Computed values

[a hydrogen-like model (on r²SCAN+rVV10's band mass)] ZnInSnN3 (Cc), O on N's site (remark: a hydrogen-like estimate): dopant donor level below the conduction-band bottom = 0.01 eV, defect's deepest level, from the nearer band edge = 0.01 eV